{"compound": "Sn3GeO8", "space_group": "R-3", "method": "HISS", "atomic volume [Å³ per atom]": 10.1}
{"compound": "triclinic SrPS₄", "space_group": "P1̄, No. 2", "system": "mobile holes (h⁺)", "method": "r2SCAN+SOC", "largest ratio of power factor to scattering time at 300 K [×10¹⁰ W/(m K² s)]": 5.0, "largest ratio of power factor to scattering time at 600 K [×10¹⁰ W/(m K² s)]": 12, "largest ratio of power factor to scattering time at 900 K [×10¹⁰ W/(m K² s)]": 17}
{"compound": "triclinic RuSi₄P₄", "space_group": "P1, No. 1", "method": "r²SCAN", "average linear thermal expansion coefficient at 100 K [×10⁻⁶ K⁻¹]": 1.2, "average linear thermal expansion coefficient at 200 K [×10⁻⁶ K⁻¹]": 3.5, "average linear thermal expansion coefficient at 300 K [×10⁻⁶ K⁻¹]": 4.8, "average linear thermal expansion coefficient at 400 K [×10⁻⁶ K⁻¹]": 5.4, "average linear thermal expansion coefficient at 500 K [×10⁻⁶ K⁻¹]": 5.7, "average linear thermal expansion coefficient at 700 K [×10⁻⁶ K⁻¹]": 5.9}
{"compound": "rhombohedral Cu₃Ni₃Te₈", "space_group": "R3̄m, No. 166", "method": "HSE", "magnitude of the largest Ni magnetic moment within atomic spheres [μ_B]": 0.94}
{"compound": "tetragonal AgCu₂GaSe₄", "space_group": "I4̄2m, No. 121", "method": "r2SCAN+D3(BJ)", "N(E) within ~0.2 eV of EF [states/eV per atom]": 0.666}
{"compound": "MgVO3", "space_group": "Cmcm", "system": "-3% biaxial strain in the (010) plane, other dimensions held", "method": "OFR2", "R(589 nm) [%]": 15.74, "n(589 nm)": 2.158, "imaginary part of the refractive index at 589 nm": 0.520, "n(193 nm)": 1.978, "imaginary part of the refractive index at 193 nm": 0.931}
{"compound": "monoclinic HfIn₂N₂", "space_group": "Pm, No. 6", "method": "r2SCAN+D3(BJ)", "ΔHf [eV per atom]": -0.57}
{"compound": "triclinic BaY₂Si₂O₇F₂", "space_group": "P1̄, No. 2", "method": "r²SCAN", "minimum matching area on 4H-SiC(0001) within 2% lattice mismatch [Å²]": 246, "lattice mismatch strain on 4H-SiC(0001) (best simple match) [%]": 19.1}
{"compound": "hexagonal La₃Mg₂Pd₃", "space_group": "P6₃/mcm, No. 193", "method": "r²SCAN", "CIELAB lightness L*": 80, "a*": -7, "CIE b*": 14, "CIELAB chroma C*": 16}
{"compound": "orthorhombic La₂Ni₃(001) surface", "space_group": "Cmce, No. 64", "system": "outermost layer a half-occupied layer of La, subsurface 2 Ni", "method": "r²SCAN", "workfunction [eV]": 2.36}
{"compound": "orthorhombic K₂MnO₄", "space_group": "Pnma, No. 62", "method": "r2SCAN+U", "root-mean-square displacement of K along one axis at 298 K [Å]": 0.145, "root-mean-square displacement of Mn along one axis at 298 K [Å]": 0.110, "root-mean-square displacement of O along one axis at 298 K [Å]": 0.168}
{"compound": "Cu3GaS4", "space_group": "P-43m", "method": "r²SCAN", "K0 [GPa]": 89}
{"compound": "rhombohedral Gd₂Ni₇", "space_group": "R3̄m, No. 166", "method": "r2SCAN, quasi-harmonic to first order", "average linear CTE at 300 K (r2SCAN) [×10⁻⁶ K⁻¹]": 11.11, "average linear thermal expansion coefficient from 300 to 1000 K calculated with r2SCAN [×10⁻⁶ K⁻¹]": 11.8, "r2SCAN-calculated mean Grüneisen constant at 300 K": 1.67, "isochoric temperature derivative of pressure at 300 K from r2SCAN [MPa/K]": 4.74}
{"compound": "monoclinic BiGaV₂S₆", "space_group": "P2₁/m, No. 11", "method": "r2SCAN+rVV10", "Néel temperature [K]": 155, "TMF [K]": 1020, "Curie–Weiss temperature [K]": 598, "magnon bandwidth [meV]": 501, "maximum magnon velocity [km s⁻¹]": 9.4}
{"compound": "orthorhombic Ba₂ZnHfTe₅", "space_group": "Cmc2₁, No. 36", "method": "r2SCAN+rVV10 shifted to the HSE06 gap", "refractive index along the a axis at 589 nm": 3.56, "real part of the refractive index for E ∥ b at 589 nm": 3.59, "refractive index for 589 nm light polarised parallel to the c-axis": 3.26}
{"compound": "LaSi3N5", "space_group": "P212121", "method": "r²SCAN", "frequency of the strongest IR mode [cm-1]": 841, "IIR of the strongest band [km/mol]": 1499, "total infrared intensity [km/mol]": 12034, "ωLO,max [cm-1]": 1218}